Computed values

La2ZnScS5 (Cmc2_1, #36) | r2SCAN | formation energy from the elements -2.1 eV atom⁻¹
Cd3SSe2 (Immm) | BEEF-vdW | formation energy from the elements -0.5 eV atom⁻¹
NaLiIrF6 (P-31c, #163) | r2SCAN | formation energy from the elements -2.4 eV atom⁻¹
C4H14Cl2N2S2Te (P-1) | r²SCAN+rVV10 | formation energy from the elements -0.3 eV atom⁻¹
ScZr2Zn6 (P6/mmm) | r2SCAN | formation energy from the elements -0.4 eV atom⁻¹
Ni6IrZn2 (C2/m, #12) | r2SCAN | formation energy from the elements 0.0 eV atom⁻¹
NaBaAs (P-62m, #189) | r2SCAN | formation energy from the elements -1.1 eV atom⁻¹
Y2CuAg (Amm2, #38) | r2SCAN | formation energy from the elements -0.2 eV atom⁻¹
phosphorus(V) sulfide (P4S10) (Cc, #9) | r²SCAN+D4 | formation energy from the elements -0.2 eV atom⁻¹ [experimental value: P4S10 (P-1): formation enthalpy = -364 kJ/mol (298 K)]
Au5Zn2Al2 (C2/m, #12) | PBEsol | formation energy from the elements -0.3 eV atom⁻¹
BaSrSn2 (Pmc21) | r2SCAN | formation energy from the elements -0.8 eV atom⁻¹
BaCaSnAs2 (Cmc21) | PBEsol | formation energy from the elements -0.9 eV atom⁻¹